| formula | space group | functional | electron density of states mass [m_e] | effective density of conduction states at 300 K [per cm³] | distance to the next conduction band [eV] | hole mass [m_e] | hole density of states mass [m_e] | effective density of valence states at 300 K [per cm³] |
|---|---|---|---|---|---|---|---|---|
| C6H10Br2HgN2S4 | P-1 | r2SCAN+rVV10 | 5.2 | 2.9e+20 | 0.02 | 9.1 | 11 | 9e+20 |